Calculated properties

A (010) slab of V3Mo [#63] (film thickness 8.4 Å) was studied in DFT (PBEsol), where its workfunction equals 4.7 eV. TaW5Rh2 [#115] was studied in DFT (r2SCAN), where its density ρ equals 17.29 g/cm3, its mean nearest-neighbor separation equals 2.566 angstrom, its unit-cell edge length a equals 4.998 angstrom, its cell length c equals 5.021 angstrom and its average of the 14 shortest interatomic distances from the W site equals 2.909 angstrom. Within DFT (r2SCAN), europium(II) chloride fluoride (EuClF) [#129] is found to have a Eu local moment of 6.77 μB. Within DFT (r2SCAN), Ba2Zn4GaSi3 [#115] is found to have a mean imaginary dielectric constant ε₂ due to interband transitions at wavelengths of 800 to 2500 nm of 22. Within MACE-MPA-0 (machine-learned potential), ε-dititanium nitride [#136] ((110)-plane biaxial strain: -2%) is found to have a lowest zone-center optical phonon frequency (negative if imaginary) of 86.43 cm⁻¹. Rb2SrZn2S4 [#12] was studied in r2SCAN+rVV10 shifted to the HSE06 gap, where its refractive index at 589 nm for light polarized along c equals 2.09, its refractive index along the b axis at 589 nm equals 2.14 and its refractive index at 589 nm normal to the bc plane equals 2.15. SrYNi2Ge4 [Amm2] was studied in DFT (r2SCAN), where its bulk modulus B0 equals 92 GPa. Within r2SCAN+rVV10, Ti3InN(100) (Pm-3m) on a CuAlO2(01-12) (R-3m) substrate (remark: this method failed a lab check: work of separation) is found to have a work per unit area to separate the interface into two free surfaces of 2.03 J/m2.